{"compound": "C34H32Cl4CuN6O2", "space_group": "P-1", "method": "r2SCAN+rVV10", "unit cell volume [Å³]": 807.4, "number of formula units Z": 1}
{"compound": "La₈Sc₇VO₂₄ (lanthanum scandium vanadium oxide)", "space_group": "#2", "method": "HSE06", "unit-cell volume (40 atoms) [Å³]": 524.0, "volume per atom [Å³]": 13.10}